DFT results

Ti7GaN2 in Fm-3m by hybrid DFT (HSE06) => bulk modulus 182 GPa
Zr2Ir2Au in P4/mbm by DFT (r2SCAN) => interband ε2 (0.5 eV) 79, interband ε2 (0.75 eV) 54, interband ε2 (1 eV) 33, interband ε2 (1.25 eV) 29, interband ε2 (1.5 eV) 22, interband ε2 (2 eV) 20